{"compound": "Sc4IrNi2", "space_group": "R-3m", "method": "SevenNet-l3i5 (machine-learned potential)", "incompressibility [GPa]": 91}
{"compound": "CrRhSnO6", "space_group": "P4_2nm", "method": "r²SCAN+U", "incompressibility [GPa]": 224}